Simulation summary

When the CsC2O2 (100) surface (space group C2/m) (Cs-terminated, with 2 O beneath, from the bulk band edges) is calculated with HSE, the surface electron affinity is 0.4 eV.

We ran r²SCAN+SOC on Fe6CoIr (space group Cmmm) and found that its spin magnetisation is 2.31 T.